We ran r2SCAN meta-GGA on Cu3GeS4 (space group I-42m) and found that its energy above hull is 0.0 meV/atom, its cohesive energy is 3.85 eV/atom, its states at Fermi level is 0.59 per eV per atom, its unenhanced Sommerfeld coefficient is 11.12 mJ/(mol K²) and its density is 4.53 g/cm³.

We ran r2SCAN meta-GGA on Ti3Ru2Pd (space group P4/mmm) and found that its energy above hull is 48 meV/atom, its cohesive energy is 5.82 eV/atom, its states at Fermi level is 0.89 per eV per atom, its unenhanced Sommerfeld coefficient is 12.54 mJ/(mol K²) and its density is 8.45 g/cm³.